## Co2VGe in Fm-3m
r²SCAN results
average Co Bader charge: -0.38 e
average V Bader charge: 1.04 e
average Ge Bader charge: -0.28 e

## BeZnS₂ in R3m
r²SCAN+U, scaled to measurement results
E_em(Mn²⁺) from r²SCAN+U: 2.02 eV

## Cd2ZnSnF8 in Cmmm
HSE06 results
computed energy gap: 3.85 eV

## cubic SrS(100) on tetragonal AlGaAs₂(100) [zincblende (110)]
r²SCAN+rVV10 results
separation work: 0.445 J/m^2
shortest nearest-neighbor distance across the interface: 2.33 angstrom
interfacial dipole energy: -1.66 eV

## Ba4Nb2WO12 in R3m, at 300 K
r²SCAN results
κ_L along a: 2.4 W/(m K)
phonon thermal conductivity along b: 2.4 W/(m K)
phonon thermal conductivity parallel to c: 1.7 W/(m K)

## amorphous Ga50In43Zn7 oxide
r²SCAN+rVV10 results
remark: a learned potential made the glass; this method failed its lab check; its conductivities tend to be low
Allen-Feldman thermal conductivity at 100 K: 0.448 W/(m K)
Allen-Feldman thermal conductivity at 150 K: 0.584 W/(m K)
Allen-Feldman thermal conductivity at 200 K: 0.677 W/(m K)
Allen-Feldman thermal conductivity at 250 K: 0.741 W/(m K)
Allen-Feldman thermal conductivity at 400 K: 0.840 W/(m K)
Allen-Feldman thermal conductivity at 500 K: 0.870 W/(m K)

## Ga₂Fe₅B₂ in Cmce, (110) slab, terminated by half a layer of Fe over Fe and B
r²SCAN results
E_vac − E_F: 4.34 eV

## Sb₂Te₂S in R3̄m, self-trapped hole polaron
r²SCAN+rVV10 results
remark: no self-trapped carrier was found
polaron stabilization energy: 0.00 eV

## SiS₂ in P2₁/c
r²SCAN+rVV10 results
elastic modulus c44: 19.6 GPa
elastic modulus c55: 3.9 GPa
elastic modulus c66: 10.5 GPa
elastic modulus c15: 2.5 GPa
elastic modulus c25: -1.6 GPa
elastic modulus c35: -6.6 GPa

## Nd3MnGaS7 in P63, at 600 K
r²SCAN results
phononic part of the thermal conductivity: 1.0 W/(m K)
isotopically pure lattice thermal conductivity: 1.0 W/(m K)
κ_lat (grain size 100 nm): 0.86 W/(m K)
lattice thermal diffusivity: 0.56 mm²/s
isochoric heat capacity Cv: 1.82 MJ/(m³ K)
anharmonic phonon linewidth as a percentage of phonon frequency (weighted by heat capacity): 5.5

## Ru₁₂La₂As₇ in P6̄
r²SCAN results
free-carrier plasma frequency: 1.73 eV
RMS Fermi velocity: 2.04 ×10⁵ m/s
ρλ: 36.2 ×10⁻¹⁶ Ω m²
minimum plasma frequency: 1.10 eV
Drude plasma energy (maximum over directions): 2.56 eV
ρλ product along the best axis: 17.6 ×10⁻¹⁶ Ω m²

## hexagonal YSF(0001) on a monoclinic Zn₃Mo₂O₉(001) substrate
r²SCAN+rVV10 with HSE06 band edges results
ΔE_v (YSF relative to Zn₃Mo₂O₉): 1.66 eV
ΔE_c (YSF relative to Zn₃Mo₂O₉): 0.79 eV